{"compound": "VO(PO4) (oxovanadium(V) phosphate)", "space_group": "P4/n", "method": "r2SCAN+rVV10", "cell volume V (Z = 2) [Å³]": 153.0}
{"compound": "Hf3NbC2Si2", "space_group": "P3m1", "method": "r²SCAN", "cell volume V (8 atoms) [Å³]": 120.2}
{"compound": "AcRu2B2", "space_group": "I4/mmm", "method": "r²SCAN", "unit cell volume [Å³]": 169.5, "number of formula units Z": 2, "volume per atom [Å³]": 16.95}
{"compound": "CoAl (cobalt monoaluminide)", "space_group": "P2_13", "method": "SevenNet-l3i5 (machine-learned potential)", "unit cell volume (Z = 4) [Å³]": 98.45}
{"compound": "intermetallic Mo3Ru4Zn", "space_group": "R-3m", "method": "HSE06", "unit-cell volume (hexagonal axes, 24 atoms) [Å³]": 339.7}
{"compound": "Ca3In2", "space_group": "P42/mnm", "method": "r²SCAN", "unit cell volume (Z = 4) [Å³]": 624.6}
{"compound": "lithium calcium arsenide LiCaAs", "space_group": "P6_3/mmc", "method": "WC", "unit cell volume [Å³]": 122.1, "number of atoms in the cell": 6}
{"compound": "lithium calcium hydride LiCaH3", "space_group": "R-3c", "method": "r2SCAN+rVV10", "volume of the conventional unit cell (hexagonal axes) [Å³]": 289.2, "number of formula units Z": 6, "volume per atom [Å³]": 9.640}
{"compound": "barium hafnium nitride BaHfN2", "space_group": "P4/nmm", "method": "PBE", "unit-cell volume [Å³]": 145.4, "number of formula units Z": 2}
{"compound": "intermetallic Sc6Os6AuGa16", "space_group": "Fm-3m", "method": "r²SCAN", "unit cell volume [Å³]": 1941, "number of atoms in the cell": 116}
{"compound": "magnesium lanthanum oxide MgLa3O", "space_group": "Pmmm", "method": "MS0", "volume of the unit cell (5 atoms) [Å³]": 135.7}
{"compound": "zirconium tantalum silicide ZrTaSi2", "space_group": "P2_1/m", "method": "PET-OMat-S (machine-learned potential)", "cell volume V [Å³]": 131.6, "number of atoms in the cell": 8}
{"compound": "intermetallic Ca3LaRh4Sn8", "space_group": "Cm", "method": "HISS", "cell volume [Å³]": 707.9, "number of formula units Z": 2, "volume per atom [Å³]": 22.12}
{"compound": "wurtzite MgTe", "space_group": "P63mc", "method": "PBE", "cell volume V [Å³]": 137.8, "number of formula units Z": 2}
{"compound": "HfZrSnSe6", "space_group": "P3m1", "method": "LDA", "volume of the unit cell (Z = 1) [Å³]": 217.5, "volume per atom [Å³]": 24.17}
{"compound": "fcc elemental ruthenium", "method": "PBE", "unit cell volume [Å³]": 55.24, "number of atoms in the cell": 4}